First-principles data

2H-tungsten diselenide [P6_3/mmc]
functional: a fit to the RPA's screening (on r2SCAN's bands)
range-separation parameter: 1.34 Å⁻¹

CsAg [Fm-3m]
functional: a fit to the RPA's screening (on r2SCAN's bands)
range-separation parameter: 0.95 Å⁻¹

Zn2AuAlSe4 [I-42m]
functional: a fit to the RPA's screening (on r2SCAN's bands)
range-separation parameter: 1.21 Å⁻¹

TiSnCl6 [R-3]
functional: a fit to the RPA's screening (on r2SCAN's bands)
range-separation parameter: 1.19 Å⁻¹

BiZnO3 [R3]
functional: a fit to the RPA's screening (on r2SCAN's bands)
range-separation parameter: 1.38 Å⁻¹

SrInAlTe4 [P4/nbm]
functional: a fit to the RPA's screening (on r2SCAN's bands)
range-separation parameter: 1.12 Å⁻¹